crystal & space group & theory & remark & result & measured \\
\hline
Ni(001) on SiO2(0001) (quartz structure) & - & r2SCAN+rVV10 & this method failed a lab check: a work of adhesion's change between two substrates & separation work 0.350 J/m2; effective work of adhesion min(W_sep, 2γ_metal) 0.348 J/m2; equilibrium contact angle 152 deg & Ni on SiO2: work of adhesion 1.02 J/m² (liquid metal, sessile drop) \\
CsMgPdCl6 & C2 & r2SCAN+rVV10 & - & electron effective mass along b 5.5 m₀; m_e* (2° from [101]) 5.7 m₀; m_e* (13° from [10−1]) 46 m₀ & - \\